First-principles data

Calculations on Ca4Ta6O19 (space group I23) with r2SCAN yield an E_f of -3.19 eV/atom.